{"compound": "V2Ga5/O-terminated diamond(111) Schottky junction", "method": "r²SCAN", "interface energy [J/m^2]": -3.97}
{"compound": "Pd2B/Si(111) Schottky junction", "method": "r²SCAN", "interface energy [J/m^2]": 0.12}
{"compound": "VPt/GaSb(001) Schottky junction", "method": "r²SCAN", "interface energy [J/m^2]": 0.70}
{"compound": "WSi2/Si(110) Schottky junction, with segregated Pd", "method": "r²SCAN", "interface energy [J/m^2]": 1.30}
{"compound": "Er3Si5/Si(111) Schottky junction, with segregated Te", "method": "r²SCAN", "interface energy [J/m^2]": 0.73}
{"compound": "RhBi2 on Si(111)", "method": "r²SCAN", "interface energy [J/m^2]": -0.03}
{"compound": "ScRh on AlN(10-10)", "method": "r²SCAN", "interface energy [J/m^2]": 1.78}
{"compound": "Sc3CoC4/CdSe(10-10) Schottky junction", "method": "r²SCAN", "interface energy [J/m^2]": -1.06}
{"compound": "Gd/InGaP2(110) Schottky junction", "method": "r²SCAN", "interface energy [J/m^2]": -3.40}
{"compound": "TiC/InGaP2(110) Schottky junction", "method": "r²SCAN", "interface energy [J/m^2]": 0.54}
{"compound": "ZrB12/α-Ga2O3(0001) Schottky junction", "method": "r²SCAN", "interface energy [J/m^2]": -1.20}
{"compound": "WIr3/Si(110) Schottky junction", "method": "r²SCAN", "interface energy [J/m^2]": 0.68}